Calculations on Sn5Te4 (space group P-3m1) with r2SCAN meta-GGA yield a heat of formation of -0.13 eV per atom. With r2SCAN meta-GGA, we obtain for Na3Ni4O8(O2) (space group Cm) a heat of formation of -1.10 eV per atom. With HSE06 hybrid DFT, we obtain for PbHfO$_{3}$ (lead hafnium oxide) (space group R3c) a heat of formation of -2.57 eV per atom. Calculations on KNaCaBr4 (space group Imma) with r2SCAN+rVV10 yield a heat of formation of -2.02 eV per atom. With rev-vdW-DF2, we obtain for BaNiO3-type barium zirconium selenide a heat of formation of -1.66 eV per atom. With r2SCAN+U, we obtain for BaMoO3 (space group P21/m) a heat of formation of -2.60 eV per atom. In experiments on BaMoO3 (Pm-3m), the formation enthalpy is -289 kcal/mol (298 K). With GGA-PBEsol, we obtain for In$_{2}$AlP$_{3}$ (space group I$\bar{4}$m2) a heat of formation of -0.31 eV per atom. Calculations on LiAt (space group Fm-3m) with r2SCAN+rVV10 yield a heat of formation of -1.15 eV per atom. Calculations on Sc$_{2}$GeTe (space group R$\bar{3}$m) with r2SCAN+rVV10 yield a heat of formation of -1.20 eV per atom. With r2SCAN meta-GGA, we obtain for Au$_{3}$Tl$_{2}$Sb$_{2}$ (space group P2/m) a heat of formation of -0.04 eV per atom. With r2SCAN meta-GGA, we obtain for BaBeGeO$_{4}$ (space group Cm) a heat of formation of -2.62 eV per atom. With PBEsol+D3(BJ), we obtain for Al3NPAs (space group Imm2) (remark: doubtful: it includes the strain energy of another functional's geometry) a heat of formation of -0.59 eV per atom. With GGA-PBEsol, we obtain for Pd$_{5}$InBr (space group P4/mmm) a heat of formation of -0.16 eV per atom. Calculations on ThBeAsN (space group P4/nmm) with HSE06+D3 yield a heat of formation of -1.25 eV per atom. With GGA-PBEsol, we obtain for Sc$_{3}$YN (space group Pm$\bar{3}$m) a heat of formation of -0.59 eV per atom. Calculations on CaLa$_{2}$Ir$_{2}$ (space group Cmmm) with r2SCAN+rVV10 yield a heat of formation of -0.54 eV per atom. With r2SCAN meta-GGA, we obtain for Ca$_{2}$Al$_{3}$Si (space group P$\bar{6}$m2) a heat of formation of -0.32 eV per atom. With PBEsol+D3, we obtain for ordered Ge$_{0.5}$Sn$_{0.25}$Si$_{0.25}$O$_{2}$ (space group Immm) (remark: doubtful: it includes the strain energy of another functional's geometry) a heat of formation of -1.92 eV per atom. Calculations on BiCmBr$_{6}$ (space group R3) with HSE06+D3 yield a heat of formation of -1.25 eV per atom. With r2SCAN meta-GGA, we obtain for PrAgBi$_{2}$ (space group P4/nmm) a heat of formation of -0.62 eV per atom. With r2SCAN meta-GGA, we obtain for CsMgVO4 (space group F-43m) a heat of formation of -2.68 eV per atom. With r2SCAN meta-GGA, we obtain for Dy$_{5}$S$_{7}$ (space group C2/m) a heat of formation of -2.40 eV per atom. With r2SCAN+D3(BJ), we obtain for Ba$_{3}$Al$_{3}$SiGe$_{2}$H$_{3}$ (space group R3) (remark: doubtful: it includes the strain energy of another functional's geometry) a heat of formation of -0.60 eV per atom. Calculations on KSb$_{2}$ (space group Fd$\bar{3}$m) with GGA-PBE yield a heat of formation of -0.28 eV per atom. With r2SCAN meta-GGA, we obtain for Na$_{2}$Ba$_{2}$La$_{4}$O$_{9}$ (space group R$\bar{3}$m) a heat of formation of -3.05 eV per atom. With GGA-PBEsol, we obtain for RhCuAl$_{2}$ (space group P4/mmm) a heat of formation of -0.66 eV per atom. With r2SCAN+rVV10, we obtain for As$_{2}$O$_{2}$Cl$_{6}$ (space group P2$_{1}$/c) a heat of formation of -0.84 eV per atom. Calculations on TaNbMoP$_{3}$ (space group P3m1) with GGA-PBE yield a heat of formation of -0.87 eV per atom. Calculations on ZrGeTe$_{3}$Se (space group P2$_{1}$/m) with r2SCAN+rVV10 yield a heat of formation of -0.68 eV per atom. With r2SCAN meta-GGA, we obtain for Ta6Cu4Ga3 (space group P212121) a heat of formation of -0.21 eV per atom. Calculations on La3MnNi2Si7 (space group Amm2) with GGA-PBE yield a heat of formation of -0.66 eV per atom. With r2SCAN meta-GGA, we obtain for TlPd2S3 (space group Pmm2) a heat of formation of -0.32 eV per atom.